r2SCAN+rVV10 predicts that orthorhombic O4 Se1 Te1 (space group Pbam, orthorhombic) has a cell volume of 354.0 Å³ and a number of atoms in the cell of 24.
HSE06+D3 gives orthorhombic CH2ClI (space group Pna21, orthorhombic) a cell volume of 848.0 Å³ and a number of formula units Z of 8.
B3LYP gives parawollastonite-type cadmium metasilicate a cell volume of 789.0 Å³, a number of formula units Z of 12 and a volume per atom of 13.15 Å³.
PET-OMat-S (machine-learned potential) predicts that Y4Se5S (space group P-1) has a cell volume of 283.9 Å³ and a number of atoms in the cell of 10.
r2SCAN meta-GGA predicts that La2Mn3AuSi4 (space group P-4m2) (remark: doubtful) has a cell volume (10 atoms) of 189.5 Å³.
DFT (PBE) predicts that monoclinic Al1 Ga1 Se3 (space group C2/m, monoclinic) has a cell volume (20 atoms) of 475.5 Å³ and a volume per atom of 23.78 Å³.
MACE-MPA-0 (machine-learned potential) gives LuInGa2O6 (space group Cm) a cell volume of 248.5 Å³ and a number of atoms in the cell of 20.
PET-OMAD-S (machine-learned potential) predicts that orthorhombic ordered Zn0.5Mg0.5Se (space group Pmc21, orthorhombic) has a cell volume (8 atoms) of 194.1 Å³.
DFT-LDA predicts that C6N4 (space group Pm-3m) has a cell volume of 129.4 Å³ and a number of formula units Z of 2.
EAM (force field) predicts that orthorhombic Cu1 Fe1 Pd3 (space group Cmcm, orthorhombic) has a cell volume of 273.5 Å³ and a number of atoms in the cell of 20.
MACE-MPA-0 (machine-learned potential) predicts that NiMn (space group R-3m) has a cell volume (hexagonal axes) of 68.50 Å³ and a number of formula units Z of 3.
RPBE predicts that θ-copper dialuminide (space group I4/mcm, tetragonal) has a cell volume of 183.1 Å³ and a number of formula units Z of 4.